Task: estimate the r2SCAN with HSE06 band edges result for a Mg-on-Ca antisite defect in CaMg₂N₂ [P-3m1, trigonal].
Answer: ε(+1/0) − Ev 0.02 eV and Ec − ε(+1/0) 3.24 eV

Q: What does r2SCAN meta-GGA give for RbCuGe₂ [P4₂/mmc, tetragonal] (remark: doubtful: it relaxed to a cell whose proportions differ from the given one's by over 8%)?
A: The direction-averaged hole mass mh (harmonic mean) is 0.378 m_0.